With r2SCAN+U, we obtain for CoGd2BaO5 (Immm, #71) a C11 of 268 GPa, a C12 of 58.8 GPa, a C13 of 108 GPa, a C22 of 262 GPa, a C23 of 70.1 GPa and a C33 of 235 GPa.

With r2SCAN+rVV10, we obtain for Ba2MgP2 (Cmc21) a C44 of 23.4 GPa, a C55 of 33.0 GPa and a C66 of 30.1 GPa.

With r2SCAN, we obtain for CrBa3O6 (Cmc21, #36) a C11 of 55.0 GPa, a C12 of 24.7 GPa, a C13 of 25.5 GPa, a C22 of 49.9 GPa, a C23 of 25.4 GPa and a C33 of 83.5 GPa.

With r2SCAN, we obtain for SnGa2Au4 (Cmmm, #65) (remark: elastically unstable) a C11 of 129 GPa, a C12 of 85.0 GPa, a C13 of 93.0 GPa, a C22 of 172 GPa, a C23 of 66.1 GPa and a C33 of 94.8 GPa.

Calculations on Ir6RuCo (P4/mmm, #123) with r2SCAN yield a C11 of 569 GPa, a C12 of 231 GPa, a C13 of 231 GPa, a C33 of 564 GPa, a C44 of 261 GPa and a C66 of 268 GPa.

Calculations on NaCaGeO3(OH) (P21) with r2SCAN yield a C11 of 123 GPa, a C12 of 64.6 GPa, a C13 of 57.9 GPa, a C22 of 139 GPa, a C23 of 51.7 GPa and a C33 of 133 GPa.

Calculations on HfTi2Ir2In3 (Amm2) with r2SCAN yield a C44 of 62.9 GPa, a C55 of 76.6 GPa and a C66 of 79.9 GPa.

Calculations on WVMg2O6 (P21/c, #14) with r2SCAN+U yield a C11 of 288 GPa, a C12 of 147 GPa, a C13 of 97.8 GPa, a C22 of 386 GPa, a C23 of 116 GPa and a C33 of 317 GPa.

With r2SCAN, we obtain for Sc4In5 (I4/mmm) a C11 of 99.0 GPa, a C12 of 45.2 GPa, a C13 of 52.5 GPa, a C33 of 106 GPa, a C44 of 56.5 GPa and a C66 of 19.6 GPa.

Calculations on BaAgAu (P-6m2) with r2SCAN yield a C11 of 82.9 GPa, a C12 of 51.9 GPa, a C13 of 28.3 GPa, a C33 of 47.2 GPa and a C44 of 20.2 GPa.

Calculations on La4GeBiN (Cmcm) with r2SCAN+rVV10 yield a C44 of 14.7 GPa, a C55 of 39.8 GPa and a C66 of 24.2 GPa.

With r2SCAN, we obtain for AlCr4W (F-43m, #216) a C11 of 386 GPa, a C12 of 183 GPa and a C44 of 122 GPa.